Calculated properties

According to PBEsol+DMFT, PtNiYB2C (Cmme, #67) (1 + 1 superlattice) has a linear specific heat coefficient γ of 6.120 mJ/(mol K²).

According to PBEsol+DMFT, the (11-20) surface of Ti2RhC (R-3m) (4.4 Å film) has a linear specific heat coefficient γ of 12.460 mJ/(mol K²).

According to PBEsol+DMFT, Ni2Co2ZrMg (P-4m2, #115) (2 + 2 superlattice) has a linear specific heat coefficient γ of 33.852 mJ/(mol K²).

According to PBEsol+DMFT, VHfS2Se2 (P2/m, #10) has a linear specific heat coefficient γ of 27.552 mJ/(mol K²).

According to PBEsol+DMFT, SnNi6Se2 (I4mm, #107) has a linear specific heat coefficient γ of 19.575 mJ/(mol K²).

At the PBEsol+DMFT level, Pt5NiRh4 (P3m1, #156) shows a linear specific heat coefficient γ of 66.82 mJ/(mol K²).

At the PBEsol+DMFT level, Co5IrMo2 (Amm2, #38) (+2.25% shear strain between [010] and [100]) shows a linear specific heat coefficient γ of 36.232 mJ/(mol K²).

At the PBEsol+DMFT level, Sc3Zr3MnSb2 (P-62m) (at 3 GPa) shows a linear specific heat coefficient γ of 36.198 mJ/(mol K²).

According to PBEsol+DMFT, ReVSe4 (Cm, #8) (at 6 GPa) has a linear specific heat coefficient γ of 5.418 mJ/(mol K²).

According to PBEsol+DMFT, Ga2Ti2Fe (P4/mbm, #127) (+3% biaxial strain in the (001) plane) has a linear specific heat coefficient γ of 21.760 mJ/(mol K²).

At the PBEsol+DMFT level, Cu2Co (P21/m, #11) (remark: not the ground state) shows a linear specific heat coefficient γ of 50.46 mJ/(mol K²).

At the PBEsol+DMFT level, CoTa2Si2 (Immm, #71) shows a linear specific heat coefficient γ of 7.740 mJ/(mol K²).